1. FeCrF6 in R-3: PBE computed smallest direct gap 0.70 eV
2. monoclinic Rb$_{2}$Na$_{9}$LiO$_{6}$ in Pm: HSE06 computed smallest direct gap 3.19 eV
3. tetragonal LiAlSiO$_{4}$ in I$\bar{4}$: HSE06 computed smallest direct gap 7.47 eV
4. Sr6Ni4Ga2O17 in P-6m2, no spin: r2SCAN+U computed smallest direct gap 1.89 eV
5. Na3CoC3O3 in P-62m: HSE06 computed smallest direct gap 1.46 eV
6. tetragonal K$_{2}$MoCl$_{4}$ in P4/mmm: HSEsol computed smallest direct gap 3.11 eV, mass density 2.61 g/cm3, E$_{compound}$ − E$_{competing}$ phases 51 meV per atom
7. Ag2AuCsTe2 in P-1: HSE06 computed smallest direct gap 1.54 eV
8. trigonal Li$_{3}$Rh$_{2}$H$_{9}$ in P$\bar{3}$m1: r2SCAN computed smallest direct gap 2.22 eV